Simulation summary

formula  system  theory  hole mobility from full matrix elements [cm²/(V s)]
antifluorite Na<sub>2</sub>S  carriers: holes  full matrix elements in PBEsol, on HSE06's bands  2